Mn(BH$_{4}$)$_{2}$ [I4$_{1}$/acd]
functional: r²SCAN
volume of the unit cell (88 atoms): 714.6 Å³

OsFeSb$_{3}$As [Pm]
functional: GGA-PBE
volume of the unit cell (Z = 1): 122.2 Å³

cubic HfO$_{2}$
functional: CHGNet 0.3.0 (machine-learned potential)
volume of the unit cell: 130.5 Å³
number of atoms in the cell: 12

C$_{14}$H$_{10}$ClNO$_{2}$ [P$\bar{1}$]
functional: r2SCAN+rVV10
volume of the unit cell: 564.5 Å³
number of atoms in the cell: 56

GaAlBAs$_{3}$ [Cm]
functional: r²SCAN
volume of the unit cell: 234.2 Å³
number of atoms in the cell: 12

Pb$_{2}$Hg$_{2}$Zn$_{3}$Te$_{7}$ [R3m]
functional: r²SCAN
volume of the unit cell (hexagonal axes, Z = 3): 1483 Å³
volume per atom: 35.31 Å³

LiFe$_{2}$As$_{2}$ [P4mm]
functional: r²SCAN
volume of the unit cell (Z = 1): 93.40 Å³

YLaSi2O7 [C2]
functional: GGA-PBEsol
volume of the unit cell (22 atoms): 299.9 Å³
volume per atom: 13.63 Å³